compound & symmetry & system & method & remark & result \\
\hline
RuTeS & Pmn21 & - & r2SCAN+rVV10 & - & volume per atom 19.0 Å³ per atom \\
CeAgTeSe & R-3m, No. 166 & - & HSE06 hybrid DFT & - & calculated min. direct gap 2.42 eV \\
Si$_2$(CN$_2$)N$_2$ & Aea2, No. 41 & Si$_{N}$ defect, Wyckoff position 8b at (0.03, 0.09, 0.06) & r2SCAN with HSE06 band edges & further charges may be stable & number of unpaired electrons (q = +3) 0.00; number of unpaired electrons (q = +1) 0.00; number of unpaired electrons (q = 0) 1; number of unpaired electrons (q = -1) 0.00 \\
Y2Cu3Ga & Fmmm & - & r2SCAN meta-GGA & - & ρλ figure of merit along the worst transport axis 15.0 ×10⁻¹⁶ Ω m² \\
NdBe$_{13}$ & Fm-3c, No. 226 & - & r2SCAN meta-GGA & - & orbital-resolved DOS at E$_F$ for Nd 5d (eV⁻¹ per Nd atom) 0.61 \\
CuCrF$_5$ & C2/c, No. 15 & - & r2SCAN+U & - & total magnetic moment per atom 0.00 μB/atom \\
ZnMoN$_2$ & P6$_3$/mmc, No. 194 & - & r2SCAN meta-GGA & - & electron Fröhlich coupling constant 0.667; electron polaron binding energy 21 meV; e⁻ polaron eff. mass 0.60 mₑ; α$_h$ 0.812; hole polaron stabilization energy 26 meV; effective mass of the hole polaron 0.92 mₑ \\
Pb$_3$Ge$_2$Sn & I-4m2, No. 119 & -2.25% (001) biaxial strain & PET-MAD-S 1.6 (machine-learned potential) & - & volume per atom 33.3 Å³ per atom \\
AgNbO$_3$ & R-3, No. 148 & - & an optimally tuned hybrid (PBE-based) & - & tuned amount of Fock exchange in the short range 41.6 %; spread Ω of the Wannier function used in the optimal tuning 0.75 Å² \\
EuB$_6$ & Pm-3m, No. 221 & - & PBE0 & - & calculated E$_{gap}$ 0.00 eV \\
Cs$_2$RbCdGaTe$_4$ & P2$_1$2$_1$2$_1$, No. 19 & - & HSE06 hybrid DFT & - & volume per atom 42.9 Å³ per atom \\
LaMg7 & Immm & - & r2SCAN+rVV10 & - & density ρ 2.59 g/cm^3; E$_{coh}$ 2.15 eV atom⁻¹; DOS at the Fermi level 0.426 per eV per atom \\
Cccm SrGa2Te4(010) on P-3m1 La2O2S(0001) & - & - & r2SCAN+rVV10 with HSE06 band edges & - & valence band step from La$_2$O$_2$S to SrGa$_2$Te$_4$ 1.15 eV; conduction band step from La$_2$O$_2$S to SrGa$_2$Te$_4$ -2.09 eV \\
Hf2ZrSnSe8 & P2/m & Sb substituting for Se (site 3 of 4), 1 in 16 & rVV10 & doubtful: this method may have relaxed the cell to another structure than the given one & substitution energy E$_{sub}$ 1.30 eV \\
C$_{20}$H$_4$F$_{10}$O$_6$ & P2$_1$/c, No. 14 & V$_{C}$ defect, Wyckoff position 4e at (0.33, 0.7, 0.42) & HSE06 hybrid DFT & - & ε(0/1-) − E$_v$ 3.77 eV; E$_c$ − ε(0/1-) 0.88 eV \\
BaCo$_4$Sn$_{12}$ & Im-3, No. 204 & - & r2SCAN meta-GGA & - & Ba-site V$_{zz}$ 0.03 ×10²¹ V/m²; Co-site V$_{zz}$ 5.85 ×10²¹ V/m²; EFG asymmetry parameter η at the Co site 0.17; magnitude of C$_Q$(Co) 59.4 MHz; highest Co NQR frequency 12.7 MHz; Sn-site V$_{zz}$ -19.9 ×10²¹ V/m² \\
La$_2$As & I4/mmm, No. 139 & - & r2SCAN+rVV10 & metallic, and in good metals electrons carry most of the heat & B/G 1.61; longitudinal acoustic velocity 4.09 km/s; transverse sound velocity 2.38 km/s; average sound velocity 2.64 km/s; θ$_{Debye}$ 257 K; theoretical minimum κ$_L$ 0.53 W/(m·K) \\
MgAg$_6$In$_5$ & C2/m, No. 12 & - & r2SCAN meta-GGA & - & ω$_p$ 7.27 eV; square root of the mean-square Fermi velocity 10.9 ×10⁵ m/s; ρ·λ 10.7 ×10⁻¹⁶ Ω m²; minimum unscreened plasma frequency 6.38 eV; largest intraband plasma frequency 7.87 eV; ρ × λ (best axis) 9.21 ×10⁻¹⁶ Ω m² \\
a-Co$_{87}$Nb$_{13}$ & - & - & r2SCAN meta-GGA & a learned potential made the glass; some cells are partly ordered; this method failed its lab check & vibrational thermal conductivity κ$_{vib}$ (300 K) 0.93 W/(m·K) \\
LaScGa$_2$Al$_2$ & P-3m1, No. 164 & - & r2SCAN meta-GGA & - & formation energy per atom -0.61 eV atom⁻¹ \\
bilayer with PbBi$_2$Te$_4$ on top of WSe$_2$ & - & - & r2SCAN+rVV10 with HSE06 band edges & this method failed a lab check: barrier for holes & valence band step from PbBi$_2$Te$_4$ to WSe$_2$ 0.316 eV \\
ordered Zr$_{0.5}$Ti$_{0.5}$IrSb & Pm, No. 6 & - & r2SCAN meta-GGA & - & calculated min. direct gap 1.29 eV; calculated band-gap energy (incl. SOC) 1.07 eV \\
Co$_3$Pd & Immm, No. 71 & - & EAM (force field) & - & volume per atom 12.3 Å³ per atom \\
CsCdAuS2 & Cmme & - & r2SCAN+rVV10 & - & electron density-of-states effective mass 0.73 mₑ; effective density of states in the conduction band at 300 K 1.6e+19 cm⁻³; energy offset of the second conduction band from the first 0.06 eV; hole effective mass 0.87 mₑ; m$_{dh}$* 1.1 mₑ; hole effective density of states (Nv) at 300 K 2.9e+19 cm⁻³ \\
non-crystalline As$_{44}$Sb$_{17}$Se$_{30}$Si$_9$ & - & - & r2SCAN+rVV10 & a learned potential made the glass & electronic dielectric constant ε$_{el}$ 12.4; static permittivity ε$_s$ 17.2 \\
SrMoFeP$_2$ & I-4m2, No. 119 & all spins aligned parallel & HSE06 hybrid DFT & - & average DOS within approximately ±0.4 eV of the Fermi level 0.279 states/eV per atom; spin polarization near E$_F$ 5.04 %; maximum site-projected spin moment 2.679 μ_B \\
Zn2GeTe4 & P-3m1 & (11-23) surface & r2SCAN+rVV10 & - & surface energy γ 0.26 J m⁻² \\
Ba$_3$Sn$_{13}$ & Amm2, No. 38 & - & r2SCAN meta-GGA & - & mean Bader basin volume V$_{Bader}$ of Ba 28.7 Å^3; mean Bader basin volume V$_{Bader}$ of Sn 32.6 Å^3 \\
YPtSi & Pnma, No. 62 & - & r2SCAN meta-GGA & - & Re ε$_r$ at 633 nm wavelength 2.1; absorptive part ε$_2$ of the complex permittivity for 633 nm light 14 \\
LaRhAl5 & P4/mmm & - & r2SCAN+SOC & - & average DOS within approximately ±0.2 eV of the Fermi level 0.237 states/eV per atom \\
Pd$_2$SnTe$_3$Se$_3$ & Cm, No. 8 & neutral V$_{Se}$ defect (next to 2 Pd and 1 Sn), calculated in a cell of 27 atoms & AM05 & - & average DOS within approximately ±0.4 eV of the Fermi level 0.472 states/eV per atom \\
Y4Ir2Pd & R-3m & - & DFT (PBEsol) & - & average DOS within approximately ±0.2 eV of the Fermi level 0.497 states/eV per atom \\